## TiFePt2 (I4/mmm, No. 139)
WC results
unit cell volume (8 atoms): 113.2 Å³
volume per atom: 14.15 Å³

## Ba3Ga2Se6 (C2/c, No. 15)
r2SCAN+rVV10 results
cell volume V (Z = 4): 1320 Å³

## Y3ScGeBiTe2 (Pm, No. 6)
r2SCAN results
cell volume: 225.6 Å³
number of formula units Z: 1
volume per atom: 28.20 Å³

## FeCo2Cd (P4/mmm, No. 123)
r2SCAN results
cell volume V: 53.41 Å³
number of formula units Z: 1